Q: What does MACE-MPA-0 (machine-learned potential) give for tetragonal TaVTi4Ga2 (I4/mmm) (remark: doubtful: it relaxed to a cell whose proportions differ from the given one's by over 8%)?
A: The unit cell volume is 253.8 Å³ and the number of formula units Z is 2.

Task: estimate the LDA result for tetragonal NbAu (P4/mmm).
Answer: unit cell volume 33.14 Å³, number of formula units Z 1 and volume per atom 16.57 Å³

Q: What does HSE06 give for Pb2Sn2S3Te (Pmmm)?
A: The unit cell volume is 220.5 Å³, the number of formula units Z is 1 and the volume per atom is 27.56 Å³.

Task: estimate the LDA result for monoclinic ordered CsSn0.5Ge0.5FBr2 (Pm).
Answer: unit cell volume 275.8 Å³, number of atoms in the cell 10 and volume per atom 27.58 Å³

Task: estimate the r²SCAN result for CaY(BO3)2 (R-3).
Answer: unit cell volume (hexagonal axes, 30 atoms) 369.0 Å³

Q: What does r²SCAN give for tetragonal W3Cr2 (P4/mmm)?
A: The unit cell volume is 141.4 Å³ and the number of formula units Z is 2.

Task: estimate the r2SCAN+U result for orthorhombic Zn4FeO5 (Aem2).
Answer: unit cell volume 496.0 Å³ and number of atoms in the cell 40

Q: What does HSE06 give for cubic Mg7ZnGe4 (P-43m)?
A: The unit cell volume is 254.2 Å³ and the number of formula units Z is 1.

Task: estimate the r²SCAN result for cubic Ca3SbCl3 (Pm-3m).
Answer: unit cell volume (Z = 1) 210.6 Å³

Task: estimate the r²SCAN result for orthorhombic TaZnGaAl (Pmmm).
Answer: unit cell volume 60.72 Å³, number of formula units Z 1 and volume per atom 15.18 Å³

Q: What does r²SCAN give for LiCaNi2As2 (P-3m1)?
A: The unit cell volume (Z = 1) is 94.62 Å³.

Q: What does r²SCAN give for MoO3 (Cmcm)?
A: The unit cell volume is 228.6 Å³ and the number of formula units Z is 4.

Task: estimate the SevenNet-0 (machine-learned potential) result for rhombohedral Ni3Fe (R-3m).
Answer: unit cell volume (hexagonal axes) 131.4 Å³ and number of formula units Z 3

Task: estimate the SevenNet-l3i5 (machine-learned potential) result for orthorhombic SrCaSnO4 (Cmcm).
Answer: unit cell volume (Z = 4) 414.4 Å³

Task: estimate the PBE+U result for trigonal K3GdV2O8 (P-3m1).
Answer: unit cell volume 245.7 Å³ and number of formula units Z 1

Q: What does PBEsol give for Li4AlGa3O8 (P1)?
A: The unit cell volume is 169.9 Å³ and the number of formula units Z is 1.

Task: estimate the PBE result for monoclinic InGa5N6 (Cm).
Answer: unit cell volume 298.6 Å³ and number of formula units Z 2

Task: estimate the rev-vdW-DF2 result for rhombohedral NiIBr (R3m).
Answer: unit cell volume (hexagonal axes, 9 atoms) 234.6 Å³

Q: What does r2SCAN+rVV10 give for orthorhombic Dy3TeSe2 (Immm)?
A: The unit cell volume is 300.0 Å³ and the number of formula units Z is 2.

Q: What does PET-MAD-S 1.6 (machine-learned potential) give for tetragonal TlRbPb2I6 (P4/mmm)?
A: The unit cell volume is 497.8 Å³ and the number of atoms in the cell is 10.

Q: What does PBEsol give for orthorhombic Fr3CsCuBr3 (Amm2)?
A: The unit cell volume (Z = 2) is 774.3 Å³.

Q: What does OFR2 give for cubic Au2HfAl (Fm-3m)?
A: The unit cell volume (16 atoms) is 279.4 Å³.

Q: What does r2SCAN+rVV10 give for LuSb3Se6 (P21/c)?
A: The unit cell volume (Z = 4) is 1126 Å³ and the volume per atom is 28.16 Å³.

Q: What does r2SCAN+U give for orthorhombic Y2FeMoO7 (Imma)?
A: The unit cell volume (44 atoms) is 528.4 Å³.